| compound | symmetry | expt. | method | remark | κ_el at 300 K from the Wiedemann–Franz relation [W m-1 K-1] | Pugh's ratio B/G | v_l [km s⁻¹] | v_t [km s⁻¹] | average sound velocity [km s⁻¹] | Debye temperature T_D [K] | minimum lattice thermal conductivity [W m-1 K-1] |
|---|---|---|---|---|---|---|---|---|---|---|---|
| AlPd4ZnZr2 | P-3m1 | - | r²SCAN | metallic, and in good metals electrons carry most of the heat | 27 | 3.23 | 5.07 | 2.37 | 2.67 | 309 | 0.83 |
| rock-salt NTh | - | Debye temperature 284 K (calorimetric) | r²SCAN | metallic, and in good metals electrons carry most of the heat | 35 | 2.04 | 5.11 | 2.78 | 3.10 | 357 | 0.89 |